DFT results

According to PET-OMAD-S (machine-learned potential), KLaTi2O6 in Amm2 has a unit cell volume (Z = 2) of 239.6 Å³.
At the r2SCAN+D4 level, hexagonal Ge2Sb2Te5 shows a unit cell volume of 270.4 Å³ and a number of atoms in the cell of 9.
According to LDA, w-InN has a unit cell volume of 60.43 Å³, a number of atoms in the cell of 4 and a volume per atom of 15.11 Å³.
According to r2SCAN+U, orthorhombic GeMoO6Ti in Pmn21, orthorhombic has a unit cell volume of 748.1 Å³ and a number of atoms in the cell of 72.
At the r2SCAN-L level, TiCu2Zn in Fm-3m shows a unit cell volume of 212.1 Å³ and a number of atoms in the cell of 16.
According to r2SCAN, triclinic BaNbSe5Zr in P1, triclinic has a unit cell volume (32 atoms) of 883.5 Å³.
At the r2SCAN level, orthorhombic GaZn in Pnma, orthorhombic shows a unit cell volume of 133.0 Å³ and a number of formula units Z of 4.
According to PBE, CsCl-type RuTi has a unit cell volume of 29.24 Å³ and a number of atoms in the cell of 2.
According to r2SCAN, monoclinic MoN5Ti3 in C2/m, monoclinic has a unit cell volume (108 atoms) of 1062 Å³.
At the r2SCAN+rVV10 level, Hg3O2(SO4) in Cm shows a unit cell volume of 288.8 Å³, a number of formula units Z of 2 and a volume per atom of 14.44 Å³.
At the MACE-MPA-0 (machine-learned potential) level, Cs2Pd2PtSe4 in Fmmm shows a unit cell volume of 1100 Å³ and a number of formula units Z of 4.
At the r2SCAN+rVV10 level, alpha′-Ga2S3 in Cc, monoclinic shows a unit cell volume (Z = 4) of 428.6 Å³ and a volume per atom of 21.43 Å³.